Computed values

BeZn3Te4 (space group #215) by GGA-PBEsol → unit-cell volume 211.2 Å³, number of formula units Z 1
tetragonal U3Si by HSE → unit-cell volume 297.3 Å³, number of atoms in the cell 16
LiAgB2S4 (space group #82) by DFT-LDA → unit-cell volume (Z = 2) 235.4 Å³
Al2AsSb (space group #160) by PET-MAD-S 1.6 (machine-learned potential) → unit-cell volume (hexagonal axes) 314.0 Å³, number of formula units Z 3
Y4C3 (space group #220) by r2SCAN+rVV10 → unit-cell volume (28 atoms) 483.8 Å³, volume per atom 17.28 Å³
Co3GeAl2 (space group #123) by DFT-LDA (remark: doubtful) → unit-cell volume (6 atoms) 66.89 Å³
Y3InN4 (space group #63) by r²SCAN → unit-cell volume 469.8 Å³, number of formula units Z 4
MgPdPt4As (space group #123) by r²SCAN → unit-cell volume 110.9 Å³, number of atoms in the cell 7
LaPd2Au4 (space group #139) by r²SCAN → unit-cell volume 268.4 Å³, number of formula units Z 2
Sr2Pb2Bi3Cl3 (space group #8) by PET-MAD-S 1.6 (machine-learned potential) → unit-cell volume (Z = 2) 682.0 Å³
LiCaCd2F8 (space group Pmmm) by r²SCAN → unit-cell volume 150.1 Å³, number of formula units Z 1
ScTaN2O (space group #26) by r²SCAN → unit-cell volume (10 atoms) 120.6 Å³